a-SiO2-Al2O3-B2O3 (molar ratio 81.7:14.8:3.6) by r²SCAN with HSE06's shift (remark: a learned potential made the glass) -> theoretical E_Tauc 6.820 eV, index of refraction at 633 nm 1.492
a-Hf0.67Si0.2Zr0.13O1.29N0.48 by r²SCAN with HSE06's shift (remark: a learned potential made the glass) -> theoretical E_Tauc 3.960 eV, index of refraction at 633 nm 2.189
amorphous Ge40Ga11Se49 by r²SCAN with HSE06's shift (remark: a learned potential made the glass; this method failed a lab check: Tauc gap, between like materials) -> theoretical E_Tauc 0.891 eV
a-Si0.87Al0.13O0.34N1.07 by r²SCAN with HSE06's shift (remark: a learned potential made the glass) -> theoretical E_Tauc 4.705 eV, index of refraction at 633 nm 1.934
amorphous Al72Si12Hf9Ta7 oxide by r²SCAN with HSE06's shift (remark: a learned potential made the glass) -> theoretical E_Tauc 5.434 eV, index of refraction at 633 nm 1.732
a-Ge40S37Si23 by r²SCAN with HSE06's shift (remark: a learned potential made the glass; this method failed a lab check: Tauc gap, between like materials) -> theoretical E_Tauc 1.119 eV
a-Se43Te27Ge17As13 by r²SCAN with HSE06's shift (remark: a learned potential made the glass; this method failed a lab check: Tauc gap, between like materials) -> theoretical E_Tauc 1.123 eV
amorphous As17Ge10Se73 by r²SCAN with HSE06's shift (remark: a learned potential made the glass; this method failed a lab check: Tauc gap, between like materials) -> theoretical E_Tauc 1.663 eV
a-ZrO2-Ta2O5-Al2O3 (molar ratio 81:13.1:6) by r²SCAN with HSE06's shift (remark: a learned potential made the glass) -> theoretical E_Tauc 4.876 eV, index of refraction at 633 nm 2.162
amorphous Si65P27Mg8 oxide by r²SCAN with HSE06's shift (remark: a learned potential made the glass) -> theoretical E_Tauc 7.523 eV, index of refraction at 633 nm 1.466
a-ZrO2-Ta2O5-Al2O3-HfO2 (molar ratio 43.5:18.4:17.7:20.4) by r²SCAN with HSE06's shift (remark: a learned potential made the glass) -> theoretical E_Tauc 4.830 eV, index of refraction at 633 nm 2.063
a-Te57Ge24Ga19 by r²SCAN with HSE06's shift (remark: a learned potential made the glass; this method failed a lab check: Tauc gap, between like materials) -> theoretical E_Tauc 0.681 eV